Zn₃Mo₂O₉ [No. 11], point defect Nᵢ by the study of a defect (r²SCAN, against HSE06's band edges) -> defect's formation energy in mid-gap, under the growth that favours it 4.23 eV, interstitial's formation energy in mid-gap, from its element 3.20 eV
Sr₃GaTe₄ [No. 166], point defect V_{Te} by the study of a defect (r²SCAN, against HSE06's band edges) -> defect's formation energy in mid-gap, under the growth that favours it 1.92 eV